Calculated properties

Q: What does DFT-PBEsol give for SnGe3 (Pmm2)?
A: The volume of the unit cell is 204.9 Å³ and the number of formula units Z is 2.

Task: estimate the DFT (LDA) result for rhombohedral CaMgBiI (R-3m, No. 166).
Answer: volume of the unit cell (hexagonal axes) 779.3 Å³, number of formula units Z 6 and volume per atom 32.47 Å³

Q: What does PBE+U give for FeCo2MoO6 (R3)?
A: The volume of the unit cell (hexagonal axes) is 321.6 Å³, the number of formula units Z is 3 and the volume per atom is 10.72 Å³.

Task: estimate the MACE-MPA-0 (machine-learned potential) result for hexagonal CrGa₂ (P6/mmm, No. 191).
Answer: volume of the unit cell (Z = 1) 44.52 Å³

Task: estimate the DFT-HSE06 result for monoclinic Ba₄AuPTeS (Pm, No. 6).
Answer: volume of the unit cell (16 atoms) 600.2 Å³

Task: estimate the PET-OMat-S (machine-learned potential) result for NbWPtAl5 (Pmm2).
Answer: volume of the unit cell 124.8 Å³ and number of formula units Z 1

Task: estimate the HISS result for orthorhombic FePd₃Ag (Cmcm, No. 63) (remark: doubtful: it relaxed to a cell whose proportions differ from the given one's by over 8%).
Answer: volume of the unit cell (20 atoms) 310.0 Å³ and volume per atom 15.50 Å³

Task: estimate the vdW-DF3-opt2 result for half-Heusler LiMgN.
Answer: volume of the unit cell 122.9 Å³ and number of atoms in the cell 12

Task: estimate the DFT-PBE result for orthorhombic Mg₃AsBi (Cmme, No. 67).
Answer: volume of the unit cell (Z = 4) 546.3 Å³

Task: estimate the PET-OMat-S (machine-learned potential) result for MoV2Te4 (C2/m).
Answer: volume of the unit cell (14 atoms) 334.6 Å³

Q: What does DFT-r2SCAN give for La2Zn6Ga3 (P-62m)?
A: The volume of the unit cell is 214.8 Å³ and the number of formula units Z is 1.

Q: What does DFT-r2SCAN give for Er7In9O24 (R-3)?
A: The volume of the unit cell (hexagonal axes) is 1638 Å³, the number of formula units Z is 3 and the volume per atom is 13.65 Å³.

Task: estimate the DFT-r2SCAN result for BaCeCo2O6 (P4/mmm).
Answer: volume of the unit cell (Z = 1) 112.1 Å³

Task: estimate the r2SCAN+rVV10 result for cubic RuTeSe (P2₁3, No. 198).
Answer: volume of the unit cell 237.4 Å³ and number of formula units Z 4

Task: estimate the r2SCAN+rVV10 result for chalcopyrite AgGaSe2 (I-42d).
Answer: volume of the unit cell (16 atoms) 391.5 Å³ and volume per atom 24.47 Å³

Task: estimate the PET-OMat-S (machine-learned potential) result for FeCoPtAu5 (Pmm2).
Answer: volume of the unit cell 129.6 Å³ and number of atoms in the cell 8

Task: estimate the DFT-r2SCAN result for monoclinic Ba₂ScAlSiO₇ (P2₁/m, No. 11).
Answer: volume of the unit cell (Z = 2) 348.7 Å³

Q: What does DFT-PBEsol give for tetragonal SrAuP (I4₁md, No. 109)?
A: The volume of the unit cell is 269.7 Å³, the number of atoms in the cell is 12 and the volume per atom is 22.47 Å³.

Q: What does DFT-r2SCAN give for trigonal BaCu₂SnS₄ (P3₁21, No. 152)?
A: The volume of the unit cell is 555.6 Å³, the number of formula units Z is 3 and the volume per atom is 23.15 Å³.

Task: estimate the DFT-HSE06 result for orthorhombic Zr₂VN₃ (Amm2, No. 38).
Answer: volume of the unit cell 131.4 Å³, number of formula units Z 2 and volume per atom 10.95 Å³

Q: What does DFT-PBEsol give for rhombohedral CaNiSi₂ (R-3m, No. 166)?
A: The volume of the unit cell (hexagonal axes) is 204.2 Å³, the number of atoms in the cell is 12 and the volume per atom is 17.02 Å³.

Q: What does DFT-HSE06 give for orthorhombic AgGaTe₂ (Pmc2₁, No. 26)?
A: The volume of the unit cell (Z = 2) is 248.6 Å³.

Task: estimate the r2SCAN+U result for monoclinic MnV₃(PO₄)₄ (Pm, No. 6).
Answer: volume of the unit cell (24 atoms) 277.4 Å³

Q: What does r2SCAN+SOC give for ThSi2-type YSi₂?
A: The volume of the unit cell is 230.2 Å³ and the number of atoms in the cell is 12.